Simulation summary

Zn$_{2}$GaSbN$_{4}$ (space group #82) | DFT-r2SCAN | net magnetic moment 0.00 μB/atom
Rb$_{2}$ZrW$_{3}$O$_{12}$ (rubidium zirconium tungsten oxide) (space group #166) | DFT-HSE06 | calculated band gap 3.96 eV